{"compound": "B2NP", "space_group": "No. 31", "method": "GGA-PBEsol", "volume of the conventional unit cell [Å³]": 68.40, "number of atoms in the cell": 8, "volume per atom [Å³]": 8.550}